r²SCAN with spin–orbit coupling gives trigonal LiPbInCl₆ [P3̄1c] a valence spin splitting of 0.00 meV, a valence spin splitting coefficient α of 0.00 eV Å, a conduction spin splitting of 0.00 meV and a conduction spin splitting coefficient α of 0.00 eV Å.